DFT results

Formula & Space group & Functional & Result \\
\hline
Au5Sn on GaN(0001) & - & r²SCAN & specific interface energy γ_i 0.81 J m⁻² \\
Ga₃Co₄Mn & No. 123 & PBEsol & formation energy from the elements -0.3 eV per atom \\